Computed values

MnPtNi2 (space group I-4m2) by LDA (remark: not the ground state) => magnetization M 0.84 μB/atom
Pb2InPt2RhCe3 (space group Amm2, #38) by r2SCAN => magnetization M 0.11 μB/atom
HgCu2GeSe2S2 (space group C2, #5) by HSE06 => magnetization M 0.00 μB/atom
manganese titanate (space group Pnma, #62), (100) face, 10.6 Å film by HSE06 (remark: not the ground state) => magnetization M 1.00 μB/atom
PdCoB (space group Fdd2, #43) by r2SCAN => magnetization M 0.20 μB/atom
Cs2NbF6 (space group C2/m) by r2SCAN => magnetization M 0.11 μB/atom
Cs2C14Te3 (space group P-1, #2) by r2SCAN+rVV10 => magnetization M 0.00 μB/atom
bcc Fe (space group Im-3m) by WC => magnetization M 2.07 μB/atom [experiment: saturation moment per atom 2.22 μB (ground state)]
TiMgSb2F12 (space group P3, #143) by r2SCAN+rVV10 => magnetization M 0.00 μB/atom
FeLiGeO4 (space group C2221, #20) by r2SCAN+U => magnetization M 0.00 μB/atom
PdV2Ti2 (space group I4/mmm, #139) by r2SCAN => magnetization M 0.00 μB/atom
Al3Fe8 (space group R-3m, #166) by r2SCAN => magnetization M 1.80 μB/atom
NpZnF6 (space group Fm-3m, #225) by r2SCAN+U => magnetization M 0.38 μB/atom
MoNbTi2 (space group Imm2, #44) by r2SCAN => magnetization M 0.00 μB/atom
BaNd2CuO5 (space group P4/mbm) by r2SCAN (remark: 4f moments left out; the magnetic order is undecided) => magnetization M 0.11 μB/atom
serpentine Ni3Ge2O9H4 (space group P31m, #157) by r2SCAN+U+rVV10 => magnetization M 0.33 μB/atom
CuCsTe4 (space group P212121, #19) by r2SCAN+rVV10 => magnetization M 0.00 μB/atom
GaCoY2C (space group P4/mmm, #123) by r2SCAN => magnetization M 0.00 μB/atom
CdEuGeS4 (space group Ama2, #40) by RPBE (remark: in its own antiferromagnetic order) => magnetization M 0.00 μB/atom
VPt2O6 (space group C2/m, #12) by r2SCAN+U (remark: the magnetic order is undecided) => magnetization M 0.04 μB/atom
copper germanate (space group R-3, #148) by r2SCAN => magnetization M 0.00 μB/atom
IrAg2Y14O14I19 (space group P-1, #2) by r2SCAN => magnetization M 0.00 μB/atom
sodium hexafluorovanadate(III) (space group P21/c, #14) by r2SCAN+U => magnetization M 0.20 μB/atom
L12 Pd3Pu by r2SCAN => magnetization M 0.00 μB/atom
Fe23O33 (space group C2/m, #12) by r2SCAN+U => magnetization M 0.00 μB/atom
BiNbO4 (space group Pnna) by r2SCANh => magnetization M 0.00 μB/atom
CoNiF4 (space group Cmmm, #65) by r2SCAN+U => magnetization M 0.17 μB/atom
FeNiNaF6 (space group P-31c, #163) by r2SCAN+U => magnetization M 0.00 μB/atom
Fe4NbZr5 (space group P4/mmm, #123) by r2SCAN => magnetization M 0.00 μB/atom
AlCuTb (space group P-62m, #189) by r2SCAN (remark: 4f moments left out) => magnetization M 0.00 μB/atom [experiment: saturation moment per atom 2.47 μB (Fe2P type, printed per rare-earth atom)]
ZnCo2Ge (space group P4/mmm, #123), (110) face, 4.0 Å film by r2SCAN+SOC => magnetization M 0.76 μB/atom
Nb6InTe8 (space group P-3, #147) by r2SCAN => magnetization M 0.00 μB/atom